| Compound | Symmetry | Functional | Cell volume V (Z = 4) [Å³] |
|---|---|---|---|
| In2NiCa | Cmcm | DFT (r2SCAN) | 336.3 |